First-principles data

When YMg9Ag3 [C2/m] is calculated with r2SCAN meta-GGA, the unit cell volume is 548.9 Å³, the number of atoms in the cell is 26 and the volume per atom is 21.11 Å³.
We ran vdW-DF-C09 on lanthanum molybdenum nitride (LaMoN₂) [P4/mmm, No. 123] and found that its unit cell volume (4 atoms) is 56.42 Å³ and its volume per atom is 14.10 Å³.
We ran DFT (PBEsol) on the Ti-Cr compound Ti₄Cr [I4/m, No. 87] and found that its unit cell volume (Z = 2) is 154.0 Å³.
When calcium copper oxide (CaCu₂O₂) [I4₁/amd, No. 141] is calculated with r2SCAN meta-GGA, the unit cell volume (20 atoms) is 262.2 Å³ and the volume per atom is 13.11 Å³.
When Pt10SnPb [Pmmm] is calculated with r2SCAN meta-GGA, the unit cell volume (12 atoms) is 194.9 Å³.
When zirconium cobalt silicide (Zr₂CoSi₂) [C2/m, No. 12] is calculated with PET-OMat-S (machine-learned potential), the unit cell volume is 321.1 Å³ and the number of atoms in the cell is 20.
We ran PET-MAD-S 1.6 (machine-learned potential) on KMg4Bi3 [R-3m] and found that its unit cell volume (hexagonal axes, Z = 3) is 771.9 Å³ and its volume per atom is 32.16 Å³.
When CsAl3S5 [P21/c] is calculated with r2SCAN+rVV10, the unit cell volume (Z = 4) is 932.4 Å³.
We ran MACE-MPA-0 (machine-learned potential) on Sc2Cu3In2 [R-3m] and found that its unit cell volume (hexagonal axes, 21 atoms) is 389.2 Å³.
We ran DFT-LDA on ordered Ge₀.₂₅Si₀.₇₅ [R3m, No. 160] and found that its unit cell volume (hexagonal axes) is 240.8 Å³ and its number of atoms in the cell is 12.
We ran PET-MAD-S 1.6 (machine-learned potential) on cubic Sr₂ZnMoO₆ and found that its unit cell volume (Z = 4) is 498.0 Å³.
We ran DFT (PBEsol) on WSnS₂Te₂ [C2, No. 5] and found that its unit cell volume (12 atoms) is 415.1 Å³ and its volume per atom is 34.60 Å³.
When Lu2CN2O2 [P63/mmc] is calculated with DFT (PBEsol), the unit cell volume (14 atoms) is 180.9 Å³.
When Sr3VO4 [Pm-3m] is calculated with r2SCAN meta-GGA, the unit cell volume is 123.8 Å³ and the number of atoms in the cell is 8.
We ran r2SCAN+rVV10 on Li2BaIrBr8 [P2/m] and found that its unit cell volume is 332.5 Å³ and its number of formula units Z is 1.
When Hf₂SnSiO₈ [I-4m2, No. 119] is calculated with MACE-MPA-0+D3(BJ) (machine-learned potential), the unit cell volume is 290.6 Å³ and the number of formula units Z is 2.